According to r²SCAN, monoclinic strontium copper rhodium oxide (Sr2CuRh3O8) (Cm) has a calculated least direct gap slope with log volume of -0.78 eV, a log moment slope with log volume of -0.42 and a hydrostatic bulk modulus of 88.2 GPa. At the r²SCAN level, trigonal silver palladium iridium oxide (AgPdIrO6) (P-31c) shows a sizes of spin moments (with spin-orbit coupling, Ir) of 0.63 μB and a net spin moment (with spin-orbit coupling) of 1.70 μB per formula unit.